First-principles data

- quadruple perovskite Ru₄Cu₃LaO₁₂: r2SCAN meta-GGA unit-cell volume (40 atoms) 416.8 Å³
- Pd [Fm-3m]: SevenNet-0 (machine-learned potential) unit-cell volume (4 atoms) 61.88 Å³, volume per atom 15.47 Å³
- orthorhombic Au₂CdMgCs₂Te₄ [C222, #21]: r2SCANh unit-cell volume (20 atoms) 739.6 Å³
- tetragonal HgLi₉ [P4/mmm, #123]: r2SCAN meta-GGA unit-cell volume (10 atoms) 199.6 Å³
- rhombohedral MoTeO₆ [R3̄, #148]: r2SCAN meta-GGA unit-cell volume (hexagonal axes) 289.7 Å³, number of formula units Z 3
- α-BeCl₂ [Ibam, #72]: rev-vdW-DF2 unit-cell volume (12 atoms) 262.6 Å³
- orthorhombic AlNa₃Sb₂ [Ibam, #72]: r2SCAN+rVV10 unit-cell volume 661.2 Å³, number of atoms in the cell 24
- trigonal Al₂NbZr₃N₂ [P3m1, #156]: r2SCAN meta-GGA unit-cell volume (8 atoms) 126.2 Å³
- monoclinic InGa₃N₄ [Cm, #8]: MACE-MPA-0 (machine-learned potential) unit-cell volume 202.2 Å³, number of formula units Z 2
- tetragonal Au₄Ni [I4/m, #87]: HISS unit-cell volume (10 atoms) 161.0 Å³, volume per atom 16.10 Å³
- tetragonal Ga₃CuPd₄Ce₂ [P4̄m2, #115]: DFT (PBEsol) unit-cell volume 180.1 Å³, number of atoms in the cell 10, volume per atom 18.01 Å³
- rhombohedral AgNaTeI₆ [R3, #146]: HSE06+D3 unit-cell volume (hexagonal axes) 1034 Å³, number of atoms in the cell 27
- hexagonal Sn₃C [P6₃mc, #186]: HSE06 hybrid DFT unit-cell volume (Z = 2) 191.8 Å³, volume per atom 23.98 Å³
- rhombohedral CuAgI₂ [R3̄m, #166]: GFN1-xTB (tight binding) unit-cell volume (hexagonal axes) 318.3 Å³, number of formula units Z 3
- trigonal Sr₂K₂Ge₂O₇ [P3̄, #147]: DFT-LDA unit-cell volume (Z = 1) 219.9 Å³, volume per atom 16.91 Å³
- monoclinic CuBeSeTe [Cc, #9]: DFT (PBEsol) unit-cell volume (16 atoms) 330.0 Å³
- orthorhombic PtRu [Pmma, #51]: PET-OMat-S (machine-learned potential) unit-cell volume 58.78 Å³, number of atoms in the cell 4, volume per atom 14.69 Å³
- Bi2O2Se [I4/mmm]: PET-OMAD-S (machine-learned potential) unit-cell volume 181.9 Å³, number of atoms in the cell 10, volume per atom 18.19 Å³
- Bi2CuO2I3 [P21/m]: r2SCAN+rVV10 unit-cell volume 411.2 Å³, number of formula units Z 2
- CuSbS2 [Pnma]: PET-OMAD-S (machine-learned potential) unit-cell volume (16 atoms) 320.4 Å³, volume per atom 20.02 Å³
- orthorhombic PdTe₅ [Cmmm, #65]: MACE-MPA-0 (machine-learned potential) unit-cell volume 367.2 Å³, number of atoms in the cell 12
- Mg3Pt2Ga4 [C2/m]: PET-OMat-S (machine-learned potential) unit-cell volume 311.7 Å³, number of formula units Z 2
- ErRuGa3 [Pm-3m]: r2SCAN meta-GGA unit-cell volume 255.5 Å³, number of atoms in the cell 15, volume per atom 17.03 Å³
- anti-CdI2-type Ag₂F: DFT (PBE) unit-cell volume (3 atoms) 46.52 Å³
- triclinic Zn₁₂Si₅GeO₂₄ [P1, #1]: DFT (PBEsol) unit-cell volume (Z = 1) 527.8 Å³
- Mg3Al4C4Se [R-3m]: r2SCAN meta-GGA unit-cell volume (hexagonal axes) 455.8 Å³, number of formula units Z 3
- rhombohedral Rb₃Sb₇ [R3̄, #148]: r2SCAN+rVV10 unit-cell volume (hexagonal axes, Z = 6) 2732 Å³
- rhombohedral AlGa₄BN₆ [R3, #146]: DFT (PBEsol) unit-cell volume (hexagonal axes, 36 atoms) 365.3 Å³, volume per atom 10.15 Å³
- hexagonal PtMnFe₂ [P6̄m2, #187]: DFT (PBEsol) unit-cell volume 51.79 Å³, number of formula units Z 1, volume per atom 12.95 Å³
- hexagonal PbZnAu₄Mg₂ [P6₃/mmc, #194]: r2SCAN meta-GGA unit-cell volume (16 atoms) 302.7 Å³
- trigonal FeMn₃ [P3̄m1, #164]: DFT (PBE) unit-cell volume (4 atoms) 44.32 Å³
- Zn3IrSn8 [Pm-3m]: optB88-vdW unit-cell volume (Z = 1) 299.0 Å³, volume per atom 24.91 Å³